Formula, Symmetry, Theory, TC without 4f moments [K], MFA critical temperature neglecting the 4f magnetic moments [K], Curie-Weiss temperature ΘCW (4f moments not included) [K], Magnon energy bandwidth [meV]
DyNi4Au, F-43m, r2SCAN meta-GGA, 132, 223, 223, 523